DFT-PBEsol run on CaFe2P2 (space group I4/mmm) finished: net magnetic moment μ = 0.00 μB per atom
DD-RSH-CAM with spin-orbit coupling run on 4H-PbI2 (space group P63mc) finished: calculated smallest vertical gap relative to the band gap Eg, both from DD-RSH-CAM = 0.00 eV
r2SCAN+rVV10 run on I-copper tungsten sulfide finished: density = 4.96 g/cm3, energy above the lowest-energy combination of other phases = 39 meV per atom, cohesive energy Ec = 4.66 eV per atom
DFT-r2SCAN run on CaCrO4 (space group I41/amd) finished: ΔEf = -2.53 eV per atom; vs experiment: formation enthalpy = -1379 kJ/mol (tetragonal)
a calculation of effective masses (r2SCAN on HSE06's structure, without spin-orbit coupling) run on AlAsO4 (space group Cmcm) finished: mean hole effective mass mh* = 2.60 m0, electron density-of-states effective mass = 0.42 m0, smallest principal value of the conduction-band effective mass tensor = 0.33 m0, effective electron mass mn* in the direction of largest mass = 0.50 m0, energy of the next band above the CBM at the same k-point, relative to the CBM = 1.96 eV, DOS effective mass md* for holes = 6.54 m0
DFT-PBEsol run on BaBi3 (space group Pm-3m) finished: bulk modulus = 46 GPa
DFT-HSE06 run on TlBiCdF6 (space group P-6) finished: net magnetic moment μ = 0.00 μB per atom
PBE+D4 run on B3 beryllium monosulfide finished: calculated electronic band gap = 3.08 eV; vs experiment: band gap = 5.5 eV